[DFT (r2SCAN)] AlB2-type CrB2(10-10) surface, a half-occupied layer of Cr termination above B: tensile surface stress averaged over directions = 3.2 N/m
[hybrid DFT (HSE06)] zirconium tin oxide (ZrSn3O8) (I-42m, #121): calculated band gap = 3.47 eV